Computed values

Formula & Symmetry & System & Functional & PL FWHM (300 K, hole capture, initial charge 0) [eV] \\
\hline
calcium indium fluoride (CaIn$_{2}$F$_{8}$) & C2/m & F vacancy, Wyckoff position 4i (0.19, 0, 0.81) & r2SCAN with HSE06 band edges & 0.84 \\